## CaZn2N2 [P-3m1]
DFT-PBEsol results
mean electron mass: 0.13 m_e